Calculated properties

r²SCAN run on Zr3NiPtCuAl3 in P-6 finished: bulk modulus B0 = 148 GPa
r²SCAN run on tetragonal Al₃AuNi₂ in P4/mmm, No. 123 finished: bulk modulus B0 = 164 GPa
r²SCAN run on monoclinic AuCu₅ in Cm, No. 8 finished: bulk modulus B0 = 158 GPa
r²SCAN run on SiP2O7 in P63/m finished: bulk modulus B0 = 95 GPa
SevenNet-0 (machine-learned potential) run on tetragonal NpLi₄O₅ in I4/m, No. 87 finished: bulk modulus B0 = 82 GPa
r²SCAN run on tetragonal GaRhMg in I4mm, No. 107 finished: bulk modulus B0 = 101 GPa
r²SCAN run on rhombohedral Na₃VO₄·3H₂O in R3, No. 146 finished: bulk modulus B0 = 47 GPa
GGA-PBEsol run on tetragonal In₂Se₅ in I4/m, No. 87 finished: bulk modulus B0 = 24 GPa
r²SCAN run on La3HgO2 in C2/m finished: bulk modulus B0 = 43 GPa
r²SCAN run on hexagonal Re₃MoC₂ in P-6m2, No. 187 finished: bulk modulus B0 = 397 GPa
r²SCAN run on cubic Nb₂BaKO₆ in Fm-3m, No. 225 finished: bulk modulus B0 = 191 GPa
r²SCAN+rVV10 run on monoclinic BiSe₂ in C2/m, No. 12 finished: bulk modulus B0 = 47 GPa